the Hf-W compound Hf2W3 (space group R-3m) was studied in optB88-vdW, where its cell volume V (hexagonal axes) equals 266.5 Å³ and its number of atoms in the cell equals 15. Within WC, the Au-Ag-In compound Au2AgIn (space group I-4m2) is found to have a cell volume V (8 atoms) of 144.7 Å³ and a volume per atom of 18.08 Å³. Within PET-OMat-S (machine-learned potential), the W-Nb-Mo compound W8NbMo (space group P-1) is found to have a cell volume V (Z = 1) of 163.1 Å³. RbMgSb (rubidium magnesium antimonide) (space group P4/nmm) was studied in r2SCAN+rVV10, where its cell volume V equals 200.6 Å³ and its number of formula units Z equals 2. Within optB88-vdW, SbTaCl8 (space group Cmmm) is found to have a cell volume V (20 atoms) of 545.9 Å³. ordered Hf0.25Zr0.75O2 (space group I-42m) was studied in MS0, where its cell volume V (24 atoms) equals 271.1 Å³. Al4Mn4WCr3Mo4 (space group P-43m) was studied in SevenNet-l3i5 (machine-learned potential), where its cell volume V equals 213.8 Å³, its number of atoms in the cell equals 16 and its volume per atom equals 13.36 Å³. Within r2SCAN+rVV10, HgMoSe2 (space group R3m) is found to have a cell volume V (hexagonal axes, 12 atoms) of 268.7 Å³. calcium acetylide (space group P6_3/mmc) was studied in HSE06+D3, where its cell volume V equals 112.3 Å³ and its number of atoms in the cell equals 6. Within Stillinger-Weber (force field), ordered Cd0.25Hg0.75Se (space group P-43m) is found to have a cell volume V of 224.3 Å³ and a number of atoms in the cell of 8. Rb2Pu3ZrO12 (rubidium plutonium zirconium oxide) (space group R-3) was studied in r2SCAN+U, where its cell volume V (hexagonal axes, 54 atoms) equals 986.0 Å³. Within HSE06, Na2GeSe3 (space group P2_1/c) is found to have a cell volume V (Z = 4) of 656.9 Å³. Within r²SCAN, the Hf-Sc-Rh-In compound Hf3Sc3Rh4In6 (space group Amm2) is found to have a cell volume V of 628.7 Å³, a number of formula units Z of 2 and a volume per atom of 19.65 Å³. magnesium metasilicate (space group C2/m) was studied in PBEsol, where its cell volume V (20 atoms) equals 200.5 Å³ and its volume per atom equals 10.03 Å³. Within PBEsol, the Ru-Ni compound RuNi (space group R-3m) is found to have a cell volume V (hexagonal axes, 6 atoms) of 72.17 Å³ and a volume per atom of 12.03 Å³. Within PET-OMat-S (machine-learned potential), Li2La2PbSi2 (lithium lanthanum lead silicide) (space group Cmc2_1) is found to have a cell volume V of 654.1 Å³, a number of atoms in the cell of 28 and a volume per atom of 23.36 Å³. Within r²SCAN, the Y-Ga compound Y2Ga3 (space group Cmcm) is found to have a cell volume V (20 atoms) of 442.2 Å³. Zr4Pd7Ge6 (zirconium palladium germanide) (space group Im-3m) was studied in MACE-MPA-0 (machine-learned potential), where its cell volume V equals 574.2 Å³ and its number of formula units Z equals 2. Within HSE06, the Ta-Mo-W compound TaMoW2 (space group Fm-3m) is found to have a cell volume V of 257.8 Å³ and a number of atoms in the cell of 16. Within LDA, SnSi2Ge3 (space group Cm) is found to have a cell volume V of 272.0 Å³ and a number of formula units Z of 2. calcium disilicide (space group P4_2/mnm) was studied in PBEsol, where its cell volume V (Z = 2) equals 180.4 Å³. NbTi3Si4 (niobium titanium silicide) (space group Pmmm) was studied in PET-OMat-S (machine-learned potential), where its cell volume V equals 120.5 Å³, its number of formula units Z equals 1 and its volume per atom equals 15.07 Å³. Si4Ge3C (space group P-43m) was studied in PBEsol, where its cell volume V equals 143.4 Å³, its number of formula units Z equals 1 and its volume per atom equals 17.92 Å³. Within PBEsol, NbTa2Ge2Si4 (space group C222) is found to have a cell volume V (Z = 2) of 266.7 Å³.